## CuNi(OH)2F2 in Fdd2
DFT (r2SCAN) results
cell volume V (64 atoms): 557.4 Å³
volume per atom: 8.710 Å³

## ScTcC2 in R-3m
DFT (r2SCAN) results
volume of the unit cell (hexagonal axes, Z = 3): 129.5 Å³

## InSbTe₂ in P4/mmm, No. 123
r2SCAN+D3(BJ) results
unit cell volume (Z = 1): 120.4 Å³

## Mg3Zn4CdS2Se2Te4 in P1
DFT (r2SCAN) results
conventional cell volume: 428.9 Å³
number of formula units Z: 1

## N₃TbW in P2₁/m, No. 11
DFT (r2SCAN) results
cell volume: 155.9 Å³
number of atoms in the cell: 10
volume per atom: 15.59 Å³

## ordered Mg₀.₅Hg₀.₂₅Zn₀.₂₅Te in R3m, No. 160
DFT-PBE results
unit cell volume (hexagonal axes, 24 atoms): 810.9 Å³

## NiAs-type PtSn in P63/mmc
DFT (r2SCAN) results
unit cell volume: 81.37 Å³
number of atoms in the cell: 4

## Na4PuO5 in I4/m
DFT (r2SCAN) results
cell volume V: 256.4 Å³
number of atoms in the cell: 20

## Mg8SeTe7 in Pmm2
DFT-PBEsol results
unit-cell volume: 518.0 Å³
number of formula units Z: 1

## Mg₃PdPt in Cmcm, No. 63
DFT-PBEsol results
unit-cell volume: 330.5 Å³
number of atoms in the cell: 20
volume per atom: 16.53 Å³

## KV3S6 in P-62m
DFT (r2SCAN) results
conventional cell volume: 219.4 Å³
number of atoms in the cell: 10

## ordered Ba₀.₅Sr₀.₅TiO₃ in Fm-3m, No. 225
DFT-PBE results
volume of the unit cell: 505.4 Å³
number of atoms in the cell: 40
volume per atom: 12.64 Å³

## AgCoF₆K₂ in C2/m, No. 12
r2SCAN+U results
unit cell volume (Z = 2): 300.6 Å³
volume per atom: 15.03 Å³

## ordered K₀.₅Li₀.₅Se in P6₃/mmc, No. 194
DFT-PBEsol results
cell volume V: 204.5 Å³
number of atoms in the cell: 8

## WMo2 in I4/mmm
DFT-PBE results
conventional cell volume (6 atoms): 95.52 Å³

## Be₂HgO₆Zn₃ in P3m1, No. 156
hybrid DFT (HSE06) results
conventional cell volume: 130.8 Å³
number of formula units Z: 1

## Hf₂N₃Sc₄Sn₃ in C2/c, No. 15
DFT (r2SCAN) results
volume of the conventional unit cell: 807.8 Å³
number of formula units Z: 4
volume per atom: 16.83 Å³

## Na3NbS4 in I-43m
DFT-PBE results
unit cell volume: 373.4 Å³
number of atoms in the cell: 16
volume per atom: 23.34 Å³

## LaBi3 in Pm-3m
PET-MAD-S 1.6 (machine-learned potential) results
unit cell volume: 124.0 Å³
number of atoms in the cell: 4
volume per atom: 31.00 Å³

## In₉Mg in R-3m, No. 166
r2SCAN+rVV10 results
unit cell volume (hexagonal axes, Z = 3): 754.8 Å³
volume per atom: 25.16 Å³

## InPd₃ in Fmmm, No. 69
DFT-PBEsol results
unit cell volume (Z = 4): 250.5 Å³
volume per atom: 15.66 Å³

## Bi₄Se₄Sn in C2/m, No. 12
PET-OMat-S (machine-learned potential) results
unit cell volume (Z = 2): 598.5 Å³
volume per atom: 33.25 Å³

## Al2SbAs in P-4m2
HSEsol results
cell volume V: 102.1 Å³
number of formula units Z: 1

## MnP-type rhodium monogermanide
PBE0 results
unit-cell volume: 118.4 Å³
number of atoms in the cell: 8

## ordered Ba₀.₅Sr₀.₅Ag₂ in Immm, No. 71
DFT (r2SCAN) results
volume of the unit cell: 338.6 Å³
number of atoms in the cell: 12

## O₉P₃Sb in Cc, No. 9
DFT (r2SCAN) results
cell volume V (52 atoms): 775.3 Å³

## MnAuF6 in I4/mmm
DFT (r2SCAN) results
cell volume: 265.8 Å³
number of formula units Z: 2

## CuInSe₃Sr in P2₁/m, No. 11
r2SCAN+D3(BJ) results
cell volume V: 289.1 Å³
number of formula units Z: 2

## Cd₃IrLa₃ in Fd-3m, No. 227
DFT (r2SCAN) results
unit-cell volume (112 atoms): 3177 Å³

## C₈CuGe₄Se₈Ta₁₆ in R3m, No. 160
DFT (r2SCAN) results
unit-cell volume (hexagonal axes, 111 atoms): 1774 Å³

## antiperovskite Fe₃NNi
DFT (r2SCAN) results
unit cell volume: 53.83 Å³
number of atoms in the cell: 5

## KSbSn in R3m, No. 160
DFT (r2SCAN) results
cell volume (hexagonal axes): 332.9 Å³
number of formula units Z: 3